DFT results

Q: What does r²SCAN give for Sc5Co2 [C2/c]?
A: The energy above hull is 38 meV/atom, the cohesive energy is 4.36 eV/atom, the states at Fermi level is 1.12 per eV per atom, the unenhanced Sommerfeld coefficient is 18.48 mJ/(mol K²) and the density is 4.14 g/cm³.

Task: estimate the r²SCAN result for La3O3S [No. 148].
Answer: isochoric heat capacity (50 K) 34.3 J/(mol K), isochoric heat capacity (100 K) 84.7 J/(mol K), isochoric heat capacity (200 K) 136.5 J/(mol K), isochoric heat capacity (298 K) 154.7 J/(mol K), isochoric heat capacity (600 K) 169.4 J/(mol K) and isochoric heat capacity (1000 K) 172.9 J/(mol K)

Task: estimate the r²SCAN result for La2Pd4Ga3 [No. 64].
Answer: energy above hull 38 meV/atom, cohesive energy 4.49 eV/atom, states at Fermi level 0.64 per eV per atom, unenhanced Sommerfeld coefficient 13.59 mJ/(mol K²) and density 8.78 g/cm³

Q: What does r²SCAN give for YMg4Ag2 [No. 65]?
A: The energy above hull is 55 meV/atom, the cohesive energy is 2.53 eV/atom, the states at Fermi level is 0.48 per eV per atom, the unenhanced Sommerfeld coefficient is 7.98 mJ/(mol K²) and the density is 4.29 g/cm³.

Q: What does r²SCAN give for Cs2IrF6 [No. 164]?
A: The isochoric heat capacity (50 K) is 78.3 J/(mol K), the isochoric heat capacity (100 K) is 127.8 J/(mol K), the isochoric heat capacity (200 K) is 177.3 J/(mol K), the isochoric heat capacity (298 K) is 198.0 J/(mol K), the isochoric heat capacity (600 K) is 216.9 J/(mol K) and the isochoric heat capacity (1000 K) is 221.4 J/(mol K).

Task: estimate the r²SCAN result for PuPt4Au [F-43m].
Answer: energy above hull 0.0 meV/atom, cohesive energy 5.59 eV/atom, states at Fermi level 0.78 per eV per atom, unenhanced Sommerfeld coefficient 11.04 mJ/(mol K²), density 18.89 g/cm³ and formation energy with spin-orbit coupling -0.679 eV/atom

Q: What does r²SCAN give for AgIn(SO4)2 [No. 12]?
A: The isochoric heat capacity (50 K) is 56 J/(mol K), the isochoric heat capacity (100 K) is 104 J/(mol K), the isochoric heat capacity (200 K) is 162 J/(mol K), the isochoric heat capacity (298 K) is 199 J/(mol K), the isochoric heat capacity (600 K) is 258 J/(mol K) and the isochoric heat capacity (1000 K) is 282 J/(mol K).

Task: estimate the r²SCAN result for Sc5S7 [No. 12].
Answer: energy above hull 51 meV/atom, cohesive energy 5.56 eV/atom, states at Fermi level 0.17 per eV per atom, unenhanced Sommerfeld coefficient 4.8 mJ/(mol K²) and density 3.22 g/cm³